{"formula": "Hf3OsCu2", "sg": "P-3m1", "case": "(10-11) surface", "xc": "DFT (r2SCAN)", "surface energy per unit area [J/m2]": 2.10}
{"formula": "zirconium titanium oxide ZrTiO4", "sg": "I41/a", "case": "conduction-band electrons", "xc": "HSE06 with spin–orbit coupling", "S (600 K, doping 1e+18 cm⁻³) [μV/K]": -795, "S (600 K, doping 1e+19 cm⁻³) [μV/K]": -597, "S (600 K, doping 1e+20 cm⁻³) [μV/K]": -399, "S (600 K, doping 1e+21 cm⁻³) [μV/K]": -204}
{"formula": "Y3AuGa12 intermetallic", "sg": "P4/mmm", "xc": "DFT (r2SCAN)", "V/N [Å³ per atom]": 18.9}
{"formula": "BiITe on MoTe2", "xc": "r2SCAN+rVV10 with HSE06 band edges", "conduction band step from MoTe2 to BiITe [eV]": -0.878}
{"formula": "CoPt2 intermetallic", "sg": "I4/mmm", "xc": "r2SCAN with spin–orbit coupling", "magnetic anisotropy energy density [MJ/m³]": -2.00, "magnetocrystalline energy [meV per magnetic atom]": -0.53, "magnetization due to electron spin [T]": 0.77}
{"formula": "plutonium nickel arsenide PuNiAs", "sg": "P63/mmc", "xc": "DFT (r2SCAN)", "formation energy [eV/atom]": -0.98}
{"formula": "NbO2", "sg": "P21/c", "case": "neutral O vacancy, site 4e at 0.12 0.73 0.4, O-rich", "xc": "DFT (r2SCAN)", "change in net magnetic moment [Bohr magnetons]": 0.0}
{"formula": "Pd4NiCuSn2 intermetallic", "sg": "Pmmm", "case": "platinum atom occupying a palladium lattice site (Pt_Pd) (site 1 of 3), 25% Pt substitution", "xc": "DFT-PBEsol", "DOS near E_F (about ±0.4 eV) [states/eV per atom]": 0.387}
{"formula": "Ca2PtIn3 intermetallic", "sg": "P63/mmc", "xc": "DFT (r2SCAN)", "N(E_F) [per eV per atom]": 0.31}
{"formula": "LaAt3", "sg": "Cmcm", "xc": "r2SCAN shifted to the HSE06 gap with spin–orbit coupling", "computed onset energy in excess of the band gap E_g [eV]": 0.59, "threshold energy for direct absorption of 10 per micrometer [eV]": 2.62, "direct absorption coefficient at 589 nm [per μm]": 1.9, "ideal solar conversion efficiency of a 0.5 micron thick PV cell without phonon-assisted absorption [%]": 15.9}
{"formula": "AlCdPt2In2 intermetallic", "sg": "P-4m2", "xc": "DFT-PBEsol", "min. optical phonon freq. at Γ (imag. as negative) [cm^-1]": 69.79}
{"formula": "Mn2SiSe4", "sg": "Pnma", "xc": "DFT (r2SCAN)", "root-mean-square displacement of Mn along one axis at 0 K [Å]": 0.054, "root-mean-square displacement of Si along one axis at 0 K [Å]": 0.049, "root-mean-square displacement of Se along one axis at 0 K [Å]": 0.044}
{"formula": "zirconium tin sulfide ZrSnS3", "sg": "Pnma", "case": "conduction-band electrons", "xc": "HSE06 with spin–orbit coupling", "S (300 K, doping 1e+18 cm⁻³) [μV/K]": -586, "S (300 K, doping 1e+19 cm⁻³) [μV/K]": -388, "S (300 K, doping 1e+20 cm⁻³) [μV/K]": -196, "S (300 K, doping 1e+21 cm⁻³) [μV/K]": -40}
{"formula": "TaB", "sg": "Cmcm", "case": "Cl substituting for B, 7.14% Cl", "xc": "DFT-PBEsol", "DOS near E_F (about ±0.4 eV) [states/eV per atom]": 0.294}
{"formula": "cesium tungsten oxide CsW2O6", "sg": "I41/amd", "xc": "hybrid DFT (HSE06)", "computed bandgap [eV]": 0.00}
{"formula": "ScTiRh intermetallic", "sg": "P-62m", "xc": "PET-OMAD-S (machine-learned potential)", "min. optical phonon freq. at Γ (imag. as negative) [cm^-1]": 72.78}